First-principles data

Formula & Symmetry & Functional & Result \\
\hline
orthorhombic CsAgTe & Pmma & r²SCAN+rVV10 & volume of the unit cell 238.0 Å³; number of atoms in the cell 6 \\
orthorhombic Sc2Pt3Si2 & Pbam & r2SCAN meta-GGA & volume of the unit cell (Z = 2) 224.4 Å³ \\
monoclinic TbCuS2 & P2_1/c & r2SCAN meta-GGA & unit-cell volume (Z = 4) 298.4 Å³ \\
PbHfF6 & Cmme & r2SCAN meta-GGA & unit cell volume (Z = 4) 446.4 Å³; volume per atom 13.95 Å³ \\
hexagonal Ag5Cu3F12 & P-62m & r2SCAN meta-GGA & conventional cell volume 263.8 Å³; number of formula units Z 1 \\
hexagonal BaFI & P-6m2 & DFT-LDA & unit-cell volume 83.86 Å³; number of atoms in the cell 3 \\
HfZr7C8 & C2/m & r2SCAN meta-GGA & volume of the unit cell 416.2 Å³; number of formula units Z 2 \\
monoclinic Tl2BiP2S7 & C2/c & DFT-LDA & cell volume V (96 atoms) 2272 Å³ \\
monoclinic ScOF & - & vdW-DF3-opt2 & cell volume V 137.2 Å³; number of atoms in the cell 12 \\
orthorhombic MgHf2O5 & Cmcm & DFT (PBE) & cell volume 430.0 Å³; number of atoms in the cell 32; volume per atom 13.44 Å³ \\
tetragonal CuIn & P4/mmm & HSE06 hybrid DFT & conventional cell volume (2 atoms) 34.97 Å³; volume per atom 17.49 Å³ \\
SrGa & Pm-3m & DFT-LDA & cell volume V 53.50 Å³; number of atoms in the cell 2; volume per atom 26.75 Å³ \\
orthorhombic Ba3CeSe7 & Imm2 & r²SCAN+rVV10 & conventional cell volume (Z = 2) 680.9 Å³ \\
Ta2CSi & Pmc21 & DFT (PBEsol) & cell volume V (8 atoms) 109.4 Å³ \\
trigonal NbSn2S6 & P-3m1 & DFT-LDA & volume of the conventional unit cell (Z = 1) 183.3 Å³ \\
NaTlSe2 & R3m & DFT (PBEsol) & unit cell volume (hexagonal axes, 12 atoms) 304.4 Å³; volume per atom 25.36 Å³ \\